[HSE06+D3] SrCaSn [Pnma]: unit cell volume = 395.8 Å³, number of formula units Z = 4
[DFT (PBE)] Ca4LaMg4In [P4/mmm]: unit cell volume (10 atoms) = 307.2 Å³
[DFT (PBEsol)] Fe3Mn2Ni5 [P3m1] (remark: doubtful): unit cell volume (10 atoms) = 103.5 Å³
[r2SCAN+D3(BJ)] V2HfWS8 [Pmm2]: unit cell volume = 223.6 Å³, number of formula units Z = 1
[r2SCAN meta-GGA] Ag3InGeO5 [P-1]: unit cell volume = 566.0 Å³, number of formula units Z = 4
[r2SCAN meta-GGA] ordered Ga0.25Al0.75As0.75Sb0.25 [R3m]: unit cell volume (hexagonal axes, 24 atoms) = 585.6 Å³
[DFT (PBE)] SrSc2B2O7 [R32]: unit cell volume (hexagonal axes, Z = 3) = 604.0 Å³
[r2SCAN meta-GGA] Rh2Se3 [R-3c]: unit cell volume (hexagonal axes) = 570.0 Å³, number of atoms in the cell = 30, volume per atom = 19.00 Å³
[DFT-LDA] ZnInN [P4/nmm]: unit cell volume = 87.49 Å³, number of atoms in the cell = 6
[N12] InGa3As2Sb2 [Pmm2]: unit cell volume = 215.2 Å³, number of formula units Z = 1
[SevenNet-l3i5 (machine-learned potential)] ScCl3 [P63/m] (remark: doubtful: it relaxed to a cell whose proportions differ from the given one's by over 8%): unit cell volume (Z = 2) = 283.6 Å³
[r2SCAN+rVV10] FeSc2O4(OH) [P3m1]: unit cell volume = 97.02 Å³, number of atoms in the cell = 9
[HSE06 hybrid DFT] stannic oxide [Pnma]: unit cell volume = 158.6 Å³, number of formula units Z = 4, volume per atom = 13.22 Å³
[PET-OMat-S (machine-learned potential)] K4Te3Se [Pm]: unit cell volume = 287.7 Å³, number of formula units Z = 1
[DFT (PBEsol)] ScGaAl2O6 [P-3m1]: unit cell volume (10 atoms) = 99.75 Å³, volume per atom = 9.975 Å³
[SG4] Al5GaPN2Sb3 [Cm]: unit cell volume (Z = 2) = 473.0 Å³
[DFT (PBEsol)] ZrTaAg [P4/nmm]: unit cell volume = 111.9 Å³, number of formula units Z = 2
[MACE-MPA-0 (machine-learned potential)] SrPbS2O8 [Pmc21]: unit cell volume (Z = 2) = 329.0 Å³
[HSE06 hybrid DFT] Bi4O7 [P-1]: unit cell volume (22 atoms) = 344.7 Å³
[r2SCAN meta-GGA] Fr2KScCl6 [Fm-3m]: unit cell volume = 1317 Å³, number of atoms in the cell = 40
[r2SCAN meta-GGA] CdGe2P2 [P1]: unit cell volume = 451.8 Å³, number of atoms in the cell = 20
[PET-OMAD-S (machine-learned potential)] molybdenum triselenide [P21/c]: unit cell volume = 701.4 Å³, number of formula units Z = 8
[r2SCAN meta-GGA] Zn2Ge2P2SbAs [P1]: unit cell volume = 179.8 Å³, number of formula units Z = 1
[r2SCAN+rVV10] Ba3Pt [P-3m1]: unit cell volume (4 atoms) = 197.5 Å³